Calculated properties

MoGa2SbO8 (Cmmm) by hybrid DFT (HSE06) (remark: not the ground state) => largest local spin magnetic moment μ_spin 0.892 μ_B
Ge2MnSe4 (C2/m), spins up-up-down by DFT (PBEsol) => largest local spin magnetic moment μ_spin 3.322 μ_B
C8H12Cl4N4O2V2 (P-1), at 1 GPa by SCAN+rVV10 => largest local spin magnetic moment μ_spin 1.006 μ_B
fluorite neptunium dioxide by HSEsol => largest local spin magnetic moment μ_spin 2.684 μ_B
SrAg2SeTe (P3m1), neutral vacancy on the Sr sublattice (V_Sr), supercell size: 30 atoms by DFT (LDA) => largest local spin magnetic moment μ_spin 0.000 μ_B
Ti5Rh4Co (P4/mmm) by WC (remark: doubtful) => largest local spin magnetic moment μ_spin 0.631 μ_B
V2AgO6 (P-1) by B1WC => largest local spin magnetic moment μ_spin 0.493 μ_B
Ta2Ag9Ni (P4/mmm) by PBEsol+SOC (remark: doubtful: a missing or small moment may come from starting with too little spin, or none) => largest local spin magnetic moment μ_spin 0.000 μ_B
C6H16CoN10O8 (P-1), (001) plane strained biaxially by +3.6%, remaining dimensions unchanged by r²SCAN+rVV10 => largest local spin magnetic moment μ_spin 2.688 μ_B
CsVS2O8 (P-3) by DFT (r2SCAN) => largest local spin magnetic moment μ_spin 1.856 μ_B
Pt2Re2Se5Te3 (P3m1) by DFT (LDA) (remark: doubtful) => largest local spin magnetic moment μ_spin 0.001 μ_B
CrPt7 (Fm-3m) by DFT (PBEsol) => largest local spin magnetic moment μ_spin 2.909 μ_B, Hill-averaged Poisson ratio 0.361, polycrystalline longitudinal elastic wave velocity vl 4.375 km s⁻¹, transverse acoustic velocity vT in polycrystalline form 2.040 km s⁻¹, Debye characteristic temperature from elastic data 278.7 K
lanthanum gadolinium oxide (P2/c) by TASK => largest local spin magnetic moment μ_spin 6.748 μ_B
CsK2Cr3Te6 (C2/m), spins alternating (100) planes by SCAN0 => largest local spin magnetic moment μ_spin 3.448 μ_B
ilmenite-type MnNiO3, (0001) biaxial strain, ε = -3% by r²SCAN+rVV10 => largest local spin magnetic moment μ_spin 2.477 μ_B [expt.: unstrained MnNiO3 (R-3): ordered moment 2.2 μB (for Mn, neutron diffraction)]
EuCuSF (P4/nmm) by PBEsol+SOC => largest local spin magnetic moment μ_spin 6.579 μ_B, largest absolute orbital contribution to an atom's magnetic moment 0.120 μ_B
ZrMnO4 (P21/c) by WC => largest local spin magnetic moment μ_spin 2.645 μ_B
CaMnSe2O8 (C2/m) by DFT (r2SCAN) => largest local spin magnetic moment μ_spin 4.343 μ_B
Cr2Ti3CN4 (R3m) by HISS => largest local spin magnetic moment μ_spin 2.574 μ_B
Ba2GdSbO6 (Fm-3m) by GAM => largest local spin magnetic moment μ_spin 6.737 μ_B
2H-tin disulfide, vanadium substitutional on Sn, site fraction 1/9 by optB88-vdW => largest local spin magnetic moment μ_spin 1.032 μ_B
Mn3BiI3 (Pm) by hybrid DFT (HSE06) (remark: not the ground state; doubtful: it relaxed to a cell whose proportions differ from the given one's by over 8%) => largest local spin magnetic moment μ_spin 4.722 μ_B
hexagonal gadolinium indate by MS0 => largest local spin magnetic moment μ_spin 6.823 μ_B
gadolinium niobate (I41/a), (001) biaxial strain, ε = +2.4% by v2-sregTM => largest local spin magnetic moment μ_spin 6.794 μ_B